| Compound | Space group | Theory | Largest atomic moment [μB] | Magnetisation [T] | Lead of parallel spins over the best other order [meV per magnetic atom] |
|---|---|---|---|---|---|
| LiFe$_{3}$O$_{5}$ | P2$_{1}$ | PBE | 3.21 | 0.00 | -650 |